First-principles data

Al2In2PAs3 [Pm] was studied in MACE-MPA-0 (machine-learned potential), where its unit-cell volume equals 204.8 Å³, its number of formula units Z equals 1 and its volume per atom equals 25.60 Å³.
Within DFT-r2SCAN, Co3Ni4ZnGa4 [P4/mmm] is found to have a conventional cell volume of 281.8 Å³ and a number of formula units Z of 2.
Within r2SCAN+SOC, Zr2PdAu3Al2 [P3m1] is found to have a volume of the conventional unit cell (8 atoms) of 144.2 Å³ and a volume per atom of 18.02 Å³.
Within rev-vdW-DF2, V3ZrS3Se5 [Cm] is found to have a unit cell volume of 478.8 Å³, a number of atoms in the cell of 24 and a volume per atom of 19.95 Å³.
Within r2SCAN+SOC, CsKBr2 [R-3m] is found to have a unit cell volume (hexagonal axes, 12 atoms) of 505.1 Å³ and a volume per atom of 42.10 Å³.
Within DFT-PBE, calcium fluoroberyllate [P6422] is found to have a unit cell volume (Z = 3) of 266.0 Å³.
zirconium titanate [I41md] was studied in DFT-PBEsol, where its cell volume equals 278.9 Å³ and its number of atoms in the cell equals 24.
ScAgCoF6 [P321] was studied in PBE+U, where its cell volume V (27 atoms) equals 381.5 Å³.
GaAlAs2 [C2] was studied in PET-OMat-S (machine-learned potential), where its unit cell volume equals 568.3 Å³ and its number of formula units Z equals 6.
GaSiO3 [P-31m] was studied in DFT-r2SCAN, where its volume of the unit cell (Z = 2) equals 114.2 Å³.
CaBi2O4 [I4/mmm] was studied in DFT-r2SCAN, where its cell volume V (Z = 2) equals 241.2 Å³.
Within DFT-HSE06, SrAlSiH [P3m1] is found to have a unit cell volume of 76.00 Å³ and a number of formula units Z of 1.
Within r2SCAN+D3(BJ), cubic NaO3Cl is found to have a unit cell volume of 273.3 Å³ and a number of formula units Z of 4.
Within DFT-r2SCAN, YHf3N4 [P63/mmc] is found to have a unit cell volume of 195.5 Å³, a number of formula units Z of 2 and a volume per atom of 12.22 Å³.
Within PET-OMat-S (machine-learned potential), ruthenium [Fm-3m] is found to have a volume of the conventional unit cell of 55.30 Å³ and a number of atoms in the cell of 4.
Within DFT-PBE, Li2BN2 [I4/mmm] is found to have a cell volume V of 125.3 Å³ and a number of atoms in the cell of 10.